Computed values

r²SCAN gives SrCdHf<sub>2</sub>O<sub>6</sub> (space group #148) a cell volume V (hexagonal axes) of 835.2 Å³ and a number of atoms in the cell of 60.
AM05+U gives shandite (Ni<sub>3</sub>Pb<sub>2</sub>S<sub>2</sub>) a cell volume V (hexagonal axes) of 339.8 Å³, a number of formula units Z of 3 and a volume per atom of 16.18 Å³.
HSE12s gives AlB2-type ZrB<sub>2</sub> (space group #191) a cell volume V (Z = 1) of 30.39 Å³.
r²SCAN predicts that AuAgPd<sub>2</sub>In<sub>2</sub> (space group #156) has a cell volume V (6 atoms) of 105.1 Å³.
MACE-MPA-0 (machine-learned potential) predicts that RbK4CuO2Se (space group P4/mmm) has a cell volume V (Z = 1) of 257.7 Å³ and a volume per atom of 28.63 Å³.
B3PW91 predicts that Ba<sub>3</sub>La<sub>3</sub>As<sub>2</sub>PSe<sub>3</sub> (space group #8) has a cell volume V (24 atoms) of 784.0 Å³ and a volume per atom of 32.67 Å³.
r²SCAN predicts that LiAg<sub>3</sub> (space group #194) has a cell volume V of 132.5 Å³ and a number of atoms in the cell of 8.
r²SCAN predicts that Ti<sub>4</sub>H<sub>5</sub> (space group #166) has a cell volume V (hexagonal axes, 54 atoms) of 488.7 Å³.
r2SCAN+rVV10 gives Zr<sub>2</sub>I<sub>3</sub>Br<sub>3</sub> (space group #189) a cell volume V (8 atoms) of 282.9 Å³.
SevenNet-0 (machine-learned potential) gives Sc<sub>2</sub>AsPO<sub>6</sub> (space group #160) a cell volume V (hexagonal axes) of 442.8 Å³ and a number of formula units Z of 3.
PBEsol gives CSi<sub>9</sub> (space group #160) a cell volume V (hexagonal axes, Z = 3) of 542.7 Å³ and a volume per atom of 18.09 Å³.
LDA gives IrCuAl2 (space group Cmme) a cell volume V of 207.2 Å³ and a number of atoms in the cell of 16.
MS0 predicts that HfWTi<sub>3</sub>C<sub>5</sub> (space group #160) has a cell volume V (hexagonal axes, Z = 3) of 318.2 Å³ and a volume per atom of 10.61 Å³.
PBEsol predicts that Ge has a cell volume V of 185.3 Å³ and a number of atoms in the cell of 8.
r²SCAN gives K<sub>2</sub>CuAuCl<sub>6</sub> (space group #139) a cell volume V of 514.3 Å³ and a number of atoms in the cell of 20.
PBEsol gives LaCoCu<sub>2</sub> (space group #160) a cell volume V (hexagonal axes) of 209.2 Å³ and a number of formula units Z of 3.
MACE-MPA-0 (machine-learned potential) gives Ta2WSi2 (space group P4/mbm) a cell volume V (10 atoms) of 147.1 Å³ and a volume per atom of 14.71 Å³.
PET-OMat-S (machine-learned potential) predicts that Nb5Te4 (space group I4/m) has a cell volume V (Z = 2) of 408.6 Å³ and a volume per atom of 22.70 Å³.
r2SCAN+rVV10 predicts that AgY<sub>2</sub>CuTe<sub>4</sub> (space group #156) has a cell volume V (Z = 1) of 236.2 Å³.
PBE+D3 gives MgCdAs<sub>2</sub>O<sub>7</sub> (space group #5) a cell volume V (Z = 4) of 584.8 Å³.
r²SCAN predicts that WB2 (space group Pmmn) has a cell volume V (Z = 2) of 57.12 Å³.
r2SCAN+rVV10 gives LaTiAs<sub>2</sub> (space group #62) a cell volume V (16 atoms) of 367.2 Å³.
r2SCAN+rVV10 gives K2BaGeSe4 (space group I-42m) a cell volume V of 474.7 Å³ and a number of formula units Z of 2.
r²SCAN gives hcp Mg a cell volume V of 45.16 Å³ and a number of atoms in the cell of 2.
PBEsol predicts that CoAgSn<sub>8</sub> (space group #21) has a cell volume V of 465.8 Å³, a number of formula units Z of 2 and a volume per atom of 23.29 Å³.
PBE predicts that W<sub>3</sub>Nb (space group #221) has a cell volume V (4 atoms) of 67.97 Å³ and a volume per atom of 16.99 Å³.
SevenNet-l3i5 (machine-learned potential) gives In<sub>8</sub>SiGe<sub>3</sub>O<sub>4</sub> (space group #5) a cell volume V of 748.0 Å³ and a number of atoms in the cell of 32.
r2SCAN+rVV10 predicts that Bi<sub>3</sub>InSn<sub>2</sub>Se<sub>8</sub> (space group #12) has a cell volume V (Z = 2) of 791.8 Å³.
SevenNet-0+D3(BJ) (machine-learned potential) gives β-Y<sub>2</sub>Si<sub>2</sub>O<sub>7</sub> a cell volume V (22 atoms) of 290.6 Å³ and a volume per atom of 13.21 Å³.
r2SCAN+rVV10 gives Xe (space group Fm-3m) a cell volume V (4 atoms) of 229.2 Å³.
r²SCAN gives Nd<sub>8</sub>Al<sub>3</sub>N<sub>6</sub> (space group #164) a cell volume V of 650.8 Å³ and a number of atoms in the cell of 34.
Stillinger-Weber (force field) predicts that Cd<sub>8</sub>S<sub>7</sub>Se (space group #156) has a cell volume V of 402.8 Å³ and a number of formula units Z of 1.